compound; space group; theory; result
MoP; P-6m2; PBEsol; "unit cell volume (Z = 1) 28.26 Å³; volume per atom 14.13 Å³"
monoclinic CuGaI4; C2/m; PBE+D3(BJ); "unit cell volume 366.5 Å³; number of formula units Z 2; volume per atom 30.54 Å³"
monoclinic Ac2YTl3Te6; C2/m; r²SCAN; "unit cell volume 932.4 Å³; number of atoms in the cell 24"
triclinic LiInI4O12; P-1; r2SCAN+D3(BJ)-ATM; unit cell volume (Z = 1) 269.8 Å³
cubic Ba2HfNbO6; Fm-3m; PET-OMAD-S (machine-learned potential); unit cell volume (40 atoms) 557.6 Å³
tetragonal MgTiZn; P4/nmm; HISS+SOC; "unit cell volume 105.2 Å³; number of formula units Z 2"
hexagonal Li2Co12P7; P-6; PBE; "unit cell volume (Z = 1) 236.7 Å³; volume per atom 11.27 Å³"
cubic SrMgFeH6; F-43m; PBEsol; "unit cell volume 328.4 Å³; number of atoms in the cell 36; volume per atom 9.123 Å³"
rhombohedral In2Ga2PSb3; R3m; PBEsol; "unit cell volume (hexagonal axes) 699.6 Å³; number of formula units Z 3"
orthorhombic ordered CdSe0.6Te0.4; Imm2; bond-order (force field); "unit cell volume (20 atoms) 599.2 Å³; volume per atom 29.96 Å³"
tetragonal CaTi2Ga4; I4/mmm; PET-OMat-S (machine-learned potential); "unit cell volume 251.7 Å³; number of atoms in the cell 14; volume per atom 17.98 Å³"
A15 Nb3Si; -; PET-MAD-S 1.6 (machine-learned potential); "unit cell volume 133.5 Å³; number of formula units Z 2"
hexagonal LaIr2In9; P6/mmm; MACE-MPA-0 (machine-learned potential); "unit cell volume 289.1 Å³; number of atoms in the cell 12; volume per atom 24.09 Å³"
trigonal Ti3Mo3C4; P3m1; r²SCAN; "unit cell volume 123.0 Å³; number of atoms in the cell 10; volume per atom 12.30 Å³"
rock-salt barium monoxide; Fm-3m; PBEsol; "unit cell volume (Z = 4) 165.4 Å³; volume per atom 20.67 Å³"
orthorhombic FeCoB2; Amm2; PBE; "unit cell volume 62.97 Å³; number of atoms in the cell 8"